CuAsF<sub>4</sub> (No. 65) by DFT (PBEsol) → conventional cell volume 160.4 Å³, number of formula units Z 2
titanium aluminide (TiAl) (No. 141) by DFT (PBE) → volume of the conventional unit cell 131.2 Å³, number of atoms in the cell 8
MgCs<sub>2</sub>Se<sub>2</sub> (No. 72) by r2SCAN+rVV10 → unit cell volume 732.0 Å³, number of atoms in the cell 20
CoCuAl (Imma) by EAM (force field) → unit cell volume 164.9 Å³, number of formula units Z 4
CoCdOS (No. 129) by DFT (r2SCAN) (remark: doubtful) → volume of the unit cell 127.7 Å³, number of atoms in the cell 8, volume per atom 15.97 Å³
TiNiP (Pnma) by DFT (PBEsol) → unit-cell volume (12 atoms) 145.2 Å³
ZnCd<sub>3</sub>S<sub>4</sub> (No. 160) by optB88-vdW → volume of the unit cell (hexagonal axes) 585.1 Å³, number of formula units Z 3
In<sub>3</sub>WV<sub>4</sub> (No. 123) by DFT (PBEsol) → conventional cell volume (8 atoms) 129.6 Å³